Within DFT (PBEsol), trigonal CdHgSTe (P3m1) ((11-20) biaxial strain, ε = +1.5%) is found to have a lowest optical phonon frequency at Γ (imaginary shown as negative) of 25.51 1/cm.

orthorhombic Pb3CdSeTe3 (Amm2) was studied in HISS, where its lowest optical phonon frequency at Γ (imaginary shown as negative) equals 32.43 1/cm.

Within PET-OMat-S (machine-learned potential), trigonal Pd3AgCu2 (P-3m1) ([11-20]–[0001] shear strain: +3.6%) is found to have a lowest optical phonon frequency at Γ (imaginary shown as negative) of 41.68 1/cm.

tetragonal Ag4SnSb (P4/mmm) was studied in HSE06 hybrid DFT, where its lowest optical phonon frequency at Γ (imaginary shown as negative) equals 45.64 1/cm.

trigonal MgCd7SSe7 (P3m1) ((0001) biaxial strain, ε = -1%) was studied in r2SCAN meta-GGA, where its lowest optical phonon frequency at Γ (imaginary shown as negative) equals 17.25 1/cm.

monoclinic MgCd2Zn4O7 (Cm) ((001) biaxial strain, ε = +1%) was studied in HSE06 hybrid DFT, where its lowest optical phonon frequency at Γ (imaginary shown as negative) equals 55.19 1/cm.

Within DFT (PBEsol), trigonal Ni2AuSn2 (P3m1) (at 6 gigapascals) is found to have a lowest optical phonon frequency at Γ (imaginary shown as negative) of 76.91 1/cm.

Within DFT (PBEsol), tetragonal LaCu4In2 (I4/mmm) (remark: doubtful: two programs disagree under PBEsol) is found to have a lowest optical phonon frequency at Γ (imaginary shown as negative) of 12.47 1/cm.

Within HSE06 hybrid DFT, tetragonal Ti2WIn (P4/mmm) (under uniaxial strain of +1% in the [110] direction) is found to have a lowest optical phonon frequency at Γ (imaginary shown as negative) of 118.2 1/cm.

GdPd2In (Fm-3m) (-1% biaxial strain in the (001) plane) was studied in r2SCAN meta-GGA, where its lowest optical phonon frequency at Γ (imaginary shown as negative) equals 70.79 1/cm.

Within PET-OMAD-S (machine-learned potential), orthorhombic BaAgZn2Ga (Imm2) (at 2 gigapascals) is found to have a lowest optical phonon frequency at Γ (imaginary shown as negative) of 47.49 1/cm.

MnAlTe (F-43m) was studied in DFT (PBEsol) (remark: not the ground state), where its lowest optical phonon frequency at Γ (imaginary shown as negative) equals 30.11 1/cm.

Co2Si (Fm-3m) (+2% biaxial strain in the (001) plane, other dimensions held) was studied in PET-OMat-S (machine-learned potential), where its lowest optical phonon frequency at Γ (imaginary shown as negative) equals 214.2 1/cm.

cubic Sr6SnO8 (Fm-3m) was studied in DFT (PBEsol), where its lowest optical phonon frequency at Γ (imaginary shown as negative) equals 72.49 1/cm, its mean clamped-ion dielectric constant equals 3.652, its Tr(κ_L)/3 at 300 K equals 5.080 W/m-K, its average lattice thermal conductivity of the isotopically pure crystal at 300 K equals 5.097 W/m-K, its directionally averaged long-wavelength refractive index equals 1.911 and its linear birefringence (e-ray index minus o-ray index) equals 0.000.

tetragonal ScInAl2N4 (P-4m2) (at 10 gigapascals) was studied in r2SCAN meta-GGA, where its lowest optical phonon frequency at Γ (imaginary shown as negative) equals 112.5 1/cm, its Tr(κ_L)/3 at 300 K equals 68.41 W/m-K, its κ_L (⊥ c, 300 K) equals 90.78 W/m-K, its c-axis lattice thermal conductivity at 300 K equals 23.68 W/m-K and its average lattice thermal conductivity of the isotopically pure crystal at 300 K equals 68.68 W/m-K.

Within PET-OMat-S (machine-learned potential), Ru2Si (P-62m) is found to have a lowest optical phonon frequency at Γ (imaginary shown as negative) of 108.3 1/cm.

Within r2SCAN meta-GGA, ScAlO3 (Pmc21) is found to have a lowest optical phonon frequency at Γ (imaginary shown as negative) of 130.2 1/cm, a Tr(κ_L)/3 at 300 K of 5.298 W/m-K and an average lattice thermal conductivity of the isotopically pure crystal at 300 K of 5.300 W/m-K.

Within DFT (PBEsol), tetragonal Hg2SnGeAs4 (I-42m) is found to have a lowest optical phonon frequency at Γ (imaginary shown as negative) of 14.41 1/cm.

Within DFT-LDA, hexagonal CaO (P6_3/mmc) is found to have a lowest optical phonon frequency at Γ (imaginary shown as negative) of 193.7 1/cm.

Within DFT (PBEsol), cubic BaF2 is found to have a lowest optical phonon frequency at Γ (imaginary shown as negative) of 182.1 1/cm, a Tr(κ_L)/3 at 300 K of 6.872 W/m-K and an average lattice thermal conductivity of the isotopically pure crystal at 300 K of 6.888 W/m-K. Experimentally, it has a thermal conductivity of 11.3 W/(m K) (single crystal, 303 K).

Within r2SCAN meta-GGA, tetragonal Nb2IrPt5 (I4/mmm) (-3% axial strain along [100] at fixed cross-section) is found to have a lowest optical phonon frequency at Γ (imaginary shown as negative) of 65.71 1/cm.

Within SevenNet-l3i5 (machine-learned potential), rhombohedral PtNi (R-3m) ((11-20) biaxial strain, ε = -1%) is found to have a lowest optical phonon frequency at Γ (imaginary shown as negative) of 141.4 1/cm.

tetragonal RhNiZn2 (P4/mmm) was studied in MACE-MPA-0 (machine-learned potential), where its lowest optical phonon frequency at Γ (imaginary shown as negative) equals 82.64 1/cm.

trigonal SrAlGeH (P3m1) ((10-10) biaxial strain, ε = +2%) was studied in r2SCAN meta-GGA, where its lowest optical phonon frequency at Γ (imaginary shown as negative) equals 113.8 1/cm.